Crystal & Symmetry & System & Theory & Remark & Result \\
\hline
Sr2V2O7 (distrontium divanadate) & C2/m & valence-band holes & r2SCAN+SOC & - & peak thermoelectric power factor per relaxation time at 300 K 7.9 ×10¹⁰ W/(m K² s); peak thermoelectric power factor per relaxation time at 600 K 13 ×10¹⁰ W/(m K² s); peak thermoelectric power factor per relaxation time at 900 K 14 ×10¹⁰ W/(m K² s) \\
brownmillerite-type Ca2MnGaO5 & Ima2 & - & HSE & - & magnitude of the largest Mn magnetic moment within atomic spheres 3.31 Bohr magnetons \\
Ge2TeSe & Pm & - & GGA-PBEsol & - & density 5.973 g cm⁻³; mean nearest-neighbour (NN) spacing 2.673 Å; Te–neighbour distance averaged over the 6 closest atoms 2.917 Å; Se–neighbour distance averaged over the 6 closest atoms 2.912 Å \\
K2NiF4-type dicalcium germanate & - & N atom occupying an O lattice site, site 4c at 0 0.5 0 & r2SCAN with HSE06 band edges & further charges may be stable & no-phonon line energy for electron trapping by the defect in charge state 0 3.06 eV; Franck–Condon relaxation energy on electron trapping by the 0 charge state 1.29 eV; average vibrational quantum for electron capture by a centre of charge 0 60 meV; Huang–Rhys factor (lower bound) for electron capture in the 0 charge state 21.3; classical activation energy for non-radiative electron capture by a centre of charge 0 0.61 eV; luminescence peak if a centre of charge 0 captures an electron radiatively 1.78 eV \\
Rb3Pr3P4S16 & P-1 & S self-interstitial & HSE & 4f levels left out & E(2+/+) - E_VBM 0.45 eV; E_CBM - E(2+/+) 2.82 eV; E(+/0) - E_VBM 0.47 eV; E_CBM - E(+/0) 2.80 eV; E(0/2-) - E_VBM 2.90 eV; E_CBM - E(0/2-) 0.37 eV \\
ZrFeIrGa & F-43m & - & r²SCAN & - & distance to the convex hull 196 meV atom⁻¹; atomization energy per atom 5.58 eV per atom; density 11.05 g cm⁻³; ΔE_f with SOC -0.496 eV per atom \\
Sc2TaCo & Imm2 & - & r2SCAN+rVV10 & - & mean atomic volume 18 Å³/atom \\
C6H6N2OSe2 & P21 & - & r2SCAN+D3(BJ) & - & mean atomic volume 12 Å³/atom \\
RbMnP & P4/nmm & (101) surface plane, 14.5 Å film & PBEsol+DMFT & - & largest persistent d-electron local moment in the paramagnet 3.119 Bohr magnetons; largest instantaneous d-shell magnetic moment 3.345 Bohr magnetons \\
rutile tin(IV) oxide & - & valence-band holes & HSE06+SOC & - & thermopower at 900 K for a doping level of 1e+18 cm⁻³ 712 μV K⁻¹; thermopower at 900 K for a doping level of 1e+19 cm⁻³ 514 μV K⁻¹; thermopower at 900 K for a doping level of 1e+20 cm⁻³ 320 μV K⁻¹; thermopower at 900 K for a doping level of 1e+21 cm⁻³ 159 μV K⁻¹ \\
SrGa2Ge2O8 & P21/c & Ge vacancy, site 4e at 0.44 0.7 0.06 & r2SCAN with HSE06 band edges & further charges may be stable & ZPL energy for hole capture by the -2 charge state 3.05 eV; relaxation energy E_rel (hole capture, initial charge -2) 0.95 eV; mean energy of the phonons coupled to hole capture by a centre of charge -2 58 meV; lower limit on the Huang–Rhys factor for hole capture by a center of charge -2 16.4; classical hole capture barrier (q = -2) 1.16 eV; E_em (radiative h⁺ capture, initial charge -2) 2.10 eV \\
NbSiSb & P4/nmm & - & r²SCAN & - & E-modulus 256 GPa; Poisson's ratio (μ) 0.20; density 7.35 g cm⁻³; bulk modulus B 142 GPa; universal anisotropy 0.09; Pugh's ratio B/G 1.33 \\
Cu2MoO4 & Fddd & - & r²SCAN & - & mean atoms-in-molecules (AIM) charge on Cu 0.76 e; mean atoms-in-molecules (AIM) charge on Mo 2.67 e; mean atoms-in-molecules (AIM) charge on O -1.05 e \\
YAgMgF6 & P42nm & - & r2SCAN+SOC & - & valence-band spin-splitting energy 0.00 meV; conduction-band spin splitting Δ_c 0.00 meV \\
YPdPtAu & Pmmm & - & r²SCAN & - & ε″ (interband, 3 eV) 18; ε″ (interband, 5 eV) 9.0 \\
LaAgP4O12 & P21/c & - & r²SCAN & - & per-atom electron population of the occupied Ag(4d) states 10; mean energy of the filled silver 4d states measured from the valence band edge -0.69 eV; per-atom electron population of the occupied La(5d) states 1.0; mean energy of the filled lanthanum 5d states measured from the valence band edge -4.52 eV; per-atom electron population of the occupied La(4f) states 0.2; mean energy of the filled lanthanum 4f states measured from the valence band edge -3.20 eV \\